{"formula": "cubic Ag3Ga3Te2O12", "sg": "Ia-3d", "xc": "r²SCAN", "net magnetic moment [μB per formula unit]": 0.00}
{"formula": "monoclinic VSnS3Se", "sg": "Cm", "xc": "PBE+D3(BJ)", "remark": "another spin order may be lower", "magnetic moment per formula unit [μB]": 0.69}